{"formula": "tetragonal Sc₄TiN₄ (scandium titanium nitride)", "sg": "#87", "xc": "r²SCAN", "{001} Wulff area fraction [%]": 30.6}